Computed values

Q: What does optB88-vdW give for Ge4STe3 [Pm]?
A: The cell volume is 224.6 Å³ and the number of formula units Z is 1.

Task: estimate the HSE result for Co4Mn2SiGe [P4/mmm].
Answer: unit cell volume 90.56 Å³, number of formula units Z 1 and volume per atom 11.32 Å³

Q: What does r²SCAN give for CaZn2Ag2 [I4/mmm]?
A: The unit-cell volume is 199.9 Å³, the number of formula units Z is 2 and the volume per atom is 19.99 Å³.

Task: estimate the r²SCAN result for CaMn2Co5 [R3m].
Answer: unit cell volume (hexagonal axes, Z = 6) 744.5 Å³